Calculated properties

r2SCAN meta-GGA gives the (0001) surface of ilmenite-type zinc metagermanate (R3̄, rhombohedral) (terminated by Zn over 3 O) a surface energy of 0.62 J/m².
WC gives NbRh5 (Cmmm) a density of states within about 0.2 eV of the Fermi level of 0.829 states/eV per atom.
r²SCAN+rVV10 gives BiSr₂Ba₂SbO (I4mm, tetragonal) a rms displacement at 298 K (Ba, c) of 0.123 Å, a rms displacement at 298 K (Ba, perpendicular to c) of 0.109 Å, a rms displacement at 298 K (Sr, c) of 0.109 Å, a rms displacement at 298 K (Sr, perpendicular to c) of 0.094 Å, a rms displacement at 298 K (Bi, c) of 0.097 Å and a rms displacement at 298 K (Bi, perpendicular to c) of 0.102 Å.
r²SCAN+rVV10 predicts that NaSrYCl6 (P-31c) has a field gradient Vzz (Na) of 0.191 ×10²¹ V/m², a field gradient's asymmetry (Na) of 0.00, a quadrupole coupling size (Na) of 0.482 MHz, a highest NQR line (Na) of 0.241 MHz, a field gradient Vzz (Sr) of 2.97 ×10²¹ V/m² and a field gradient's asymmetry (Sr) of 0.00.
r²SCAN+SOC predicts that electrons in sulvanite Cu3NbTe4 (P-43m) (remark: The undoped crystal's own electrons and holes change the coefficient by 10 μV/K or more up to 10¹⁸ per cm³ at 900 K, and the second set's often at heavier doping and lower temperature too. Those values hang on the gap, and on giving electrons and holes the same relaxation time. r2SCAN usually makes a gap too narrow. HSE06 gives these bands a gap of 1.41 eV) has a Seebeck coefficient at 300 K (doping 1e+18 per cm³) of -602 μV/K, a Seebeck coefficient at 300 K (doping 1e+19 per cm³) of -404 μV/K, a Seebeck coefficient at 300 K (doping 1e+20 per cm³) of -214 μV/K and a Seebeck coefficient at 300 K (doping 1e+21 per cm³) of -69 μV/K.
r2SCAN meta-GGA gives Zn₃Zr₂Mg (P4/mmm, tetragonal) an absorption of a small sphere in water (400 to 700 nm) of 13 μm²/μm³ and an absorption of a small sphere in water (700 to 1350 nm) of 6.2 μm²/μm³.
r2SCAN meta-GGA gives AgMg₅ (P4/mmm, tetragonal) a states at the Fermi level of 0.34 per eV per atom.
r2SCAN meta-GGA predicts that SrHfGe2O7 (C2) (at 300 K) has a lattice thermal conductivity within one 100 nm grain (a) of 2.6 W/(m K), a lattice thermal conductivity within one 100 nm grain (b) of 1.7 W/(m K) and a lattice thermal conductivity within one 100 nm grain (c) of 2.9 W/(m K).
r²SCAN+rVV10 gives C₁₁H₁₇ClO₃Pd (P1̄, triclinic) an energy above hull of 153 meV/atom, a cohesive energy of 4.50 eV/atom and a density of 1.81 g/cm³.
r2SCAN meta-GGA gives PtFeBaP₂ (F222, orthorhombic) a magnetic moment of 0.00 μB per atom.
strained cells' levels (r²SCAN, without spin-orbit coupling) predicts that InZn₂AgTe₄ (I4̄2m, tetragonal) (temperature: 900, bands: hse06, carriers: electrons, doping: 19) has an electrons' deformation potential of 6.2 eV.
r2SCAN meta-GGA predicts that Sc11Ge10 (I4/mmm) (at 600 K) (remark: metallic, and in good metals electrons carry most of the heat; the lattice part leaves out scattering by electrons, so may be too high) has a lattice thermal conductivity within one 100 nm grain (a) of 1.2 W/(m K), a lattice thermal conductivity within one 100 nm grain (b) of 1.2 W/(m K) and a lattice thermal conductivity within one 100 nm grain (c) of 0.85 W/(m K).
r²SCAN+rVV10 shifted to the HSE06 gap predicts that CsAgCl2 (Cmcm) has a refractive index at long wavelengths of 1.79, an electronic permittivity of 3.20, a refractive index at 589 nm of 1.82, a birefringence at long wavelengths of 0.017, a birefringence at 589 nm of 0.018 and a Abbe number of 37.
r2SCAN meta-GGA predicts that CrAs2 (Pnnm) has a bulk over shear modulus of 1.41, a longitudinal sound speed of 5.45 km/s, a transverse sound speed of 3.30 km/s, a mean sound speed of 3.64 km/s, a Debye temperature of 416 K and a minimum lattice thermal conductivity of 0.98 W/(m K).
r2SCAN meta-GGA gives the (010) surface of Ti₂ZnSrO₆ (C2/c, monoclinic) (terminated by Zn over 2 O and Sr) a surface energy of 0.90 J/m².
linear response in r²SCAN predicts that Nb₃B₂ (P4/mbm, tetragonal) has an electron-phonon coupling λ of 0.21.
r²SCAN+rVV10 predicts that tetragonal AgGaS₂(103) covered by tetragonal CuGaSe₂(103), coincidence cell 2 (remark: not checked against measurements) has a valence offset (film less substrate) of 0.86 eV and a conduction offset (film less substrate) of -0.14 eV.
r2SCAN meta-GGA gives TiCoNaO₄ (P2₁/m, monoclinic) a shear modulus of 43 GPa and a Young's modulus of 110 GPa.
r2SCAN meta-GGA predicts that Hf₂Gd₂O₅S₂ (I4/mmm, tetragonal) has a calculated band gap of 2.65 eV.
Stillinger-Weber (force field) predicts that HgCdSTe (R3m, rhombohedral) (-2.4% biaxial strain in the (10-10) plane) has an energy relative to the unstrained cell of 8.972 meV/atom and a mean in-plane stress, positive in tension of -2.086 GPa.
r²SCAN+rVV10 predicts that amorphous C61H26Si13 at 2.072 g/cm³ (remark: a learned potential made the glass) has a Cahill-Pohl minimum thermal conductivity at 300 K of 1.7 W/(m K), a Cahill-Pohl minimum thermal conductivity at high temperature of 2.6 W/(m K), a longitudinal speed of sound of 9.35 km/s and a transverse speed of sound of 5.31 km/s.
DFT (PBEsol) predicts that Zn₇S₅SeTe (R3m, rhombohedral) has a calculated band gap of 0.00 eV.
r2SCAN meta-GGA predicts that Pd2Pt5B2 (P-1) has an electrons per atom (filled shells, Pd 4d) of 9.2, a band centre from the Fermi level (filled shells, Pd 4d) of -2.89 eV, an electrons per atom (filled shells, Pt 5d) of 8.9, a band centre from the Fermi level (filled shells, Pt 5d) of -3.52 eV, an electrons per atom (filled shells, B 2p) of 2.4 and a band centre from the Fermi level (filled shells, B 2p) of -5.35 eV.
PBEsol+SOC gives ZrHfC₂ (P4/mmm, tetragonal) a superconducting temperature at other mu star (0.10) of 0.00 K and a superconducting temperature at other mu star (0.16) of 0.00 K.